Simulation summary

orthorhombic CaO3V in Pnma by r2SCAN -> optical transmission window width above the lowest-energy plasmon 1.55 eV, spectral width of the hyperbolic region 0.00 eV, CIELAB chroma 15, CIELAB L* 45.4, a* -1, CIE 1976 colour parameter b* -15